Calculated properties

Formula; Symmetry; Theory; Result
LuCu2O4; C2/c; r²SCAN; "rms displacement at 298 K (Lu, a) 0.063 Å; rms displacement at 298 K (Lu, b) 0.059 Å; rms displacement at 298 K (Lu, c) 0.063 Å; rms displacement at 298 K (Cu, a) 0.068 Å; rms displacement at 298 K (Cu, b) 0.057 Å; rms displacement at 298 K (Cu, c) 0.068 Å"
AlSe; P-6m2; r2SCAN+rVV10; "rms displacement at 298 K (Al, c) 0.119 Å; rms displacement at 298 K (Al, perpendicular to c) 0.115 Å; rms displacement at 298 K (Se, c) 0.136 Å; rms displacement at 298 K (Se, perpendicular to c) 0.102 Å"
Ga2V4O9; C2/c; r2SCAN+U; "rms displacement at 298 K (O, a) 0.068 Å; rms displacement at 298 K (O, b) 0.067 Å; rms displacement at 298 K (O, c) 0.073 Å"
Mn2(HPO3)F2; Pnma; r2SCAN+U; "rms displacement at 298 K (F, a) 0.090 Å; rms displacement at 298 K (F, b) 0.135 Å; rms displacement at 298 K (F, c) 0.108 Å"
LaNiB3O7; Cmme; r2SCAN+U; "rms displacement at 298 K (B, a) 0.060 Å; rms displacement at 298 K (B, b) 0.058 Å; rms displacement at 298 K (B, c) 0.058 Å; rms displacement at 298 K (O, a) 0.068 Å; rms displacement at 298 K (O, b) 0.061 Å; rms displacement at 298 K (O, c) 0.060 Å"
SrMn2As2; I4/mmm; r²SCAN; "rms displacement at 298 K (Sr, c) 0.129 Å; rms displacement at 298 K (Sr, perpendicular to c) 0.119 Å; rms displacement at 298 K (Mn, c) 0.110 Å; rms displacement at 298 K (Mn, perpendicular to c) 0.095 Å; rms displacement at 298 K (As, c) 0.096 Å; rms displacement at 298 K (As, perpendicular to c) 0.099 Å"
Fe3OF5; C2/m; r2SCAN+U; "rms displacement at 298 K (F, a) 0.105 Å; rms displacement at 298 K (F, b) 0.102 Å; rms displacement at 298 K (F, c) 0.110 Å"
Ga2VMoO6; C2/c; r2SCAN+U; "rms displacement at 298 K (Mo, a) 0.065 Å; rms displacement at 298 K (Mo, b) 0.064 Å; rms displacement at 298 K (Mo, c) 0.068 Å; rms displacement at 298 K (O, a) 0.086 Å; rms displacement at 298 K (O, b) 0.086 Å; rms displacement at 298 K (O, c) 0.082 Å"